Calculated properties

We ran r²SCAN on Al4GaCoSc (P4/mmm, #123) and found that its conventional cell volume (7 atoms) is 110.6 Å³. We ran PBEsol on AuIn2 (Fm-3m) and found that its unit-cell volume is 279.2 Å³, its number of atoms in the cell is 12 and its volume per atom is 23.27 Å³. We ran HSE06 on copper indium telluride (Pmn21, #31) and found that its cell volume is 246.0 Å³ and its number of formula units Z is 2. We ran r2SCAN+rVV10 on Ga2Sr3O6 (R-3, #148) and found that its unit cell volume (hexagonal axes) is 1588 Å³, its number of atoms in the cell is 99 and its volume per atom is 16.04 Å³.